DFT results

We ran optB86b-vdW+U on GdAgOTe [P4/nmm] (remark: another spin order may be lower) and found that its net magnetic moment per f.u. is 7.0 μB.
When Zr3CoIr [C2/m] is calculated with r2SCAN meta-GGA, the net magnetic moment per f.u. is 0.26 μB.
We ran r2SCAN+rVV10 on SrIn2Se4 [Fddd] and found that its net magnetic moment per f.u. is 0.00 μB.
We ran r2SCAN meta-GGA on Ba4MnNiO6 [Cc] (remark: another spin order may be lower) and found that its net magnetic moment per f.u. is 3.0 μB.
We ran r2SCAN meta-GGA on Y3Ge2 [P4/mbm] and found that its net magnetic moment per f.u. is 0.7 μB.
When CuMo2O7 [P2/c] is calculated with r2SCAN+U+rVV10, the net magnetic moment per f.u. is 0.00 μB.
We ran r2SCAN meta-GGA on Rh4Ir2P [P4/mmm] (remark: the magnetic order is undecided) and found that its net magnetic moment per f.u. is 1.00 μB.
We ran DFT (PBE) on ThSb2 [P4/nmm] and found that its net magnetic moment per f.u. is 0.00 μB.
We ran r2SCAN+rVV10 on Zr10Al3Sb3 [P-62m] and found that its net magnetic moment per f.u. is 0.00 μB.
We ran DFT (PBEsol) on GdNiPd3In [R3m] (remark: another spin order may be lower) and found that its net magnetic moment per f.u. is 6.99 μB.
We ran r2SCAN meta-GGA on ScNi4Be8 [I4/mmm] and found that its net magnetic moment per f.u. is 0.00 μB.
We ran vdW-DF2 on diiron arsenide [P4/nmm] (remark: in its own antiferromagnetic order) and found that its net magnetic moment per f.u. is 0.00 μB.
We ran optB86b-vdW on Cu2MgTe2 [R-3m] and found that its net magnetic moment per f.u. is 0.00 μB.
We ran r2SCAN meta-GGA on SrLa2Cu2O7 [I4mm] and found that its net magnetic moment per f.u. is 0.00 μB.
We ran r2SCAN+U+rVV10 on Fe4Br7F3 [P1] and found that its net magnetic moment per f.u. is 0.00 μB.
We ran r2SCAN+rVV10 on Te2Se [C2] and found that its net magnetic moment per f.u. is 0.00 μB.